Calculated properties

## Ga(010) on TaN(11−20) (ε-TaN structure)
r2SCAN+rVV10 results
work of separation: 1.28 J/m²
work of adhesion (at most twice the metal's surface energy): 1.28 J/m²
contact angle: 91.8 degrees
spacing: 1.90 Å

## Co₃MnSi₄ (space group No. 146), temperature: 1600
PET-OMat, by classical dynamics results
mean linear thermal expansion from 300 K to 1600 K in dynamics under a universal potential: 13.4 10⁻⁶/K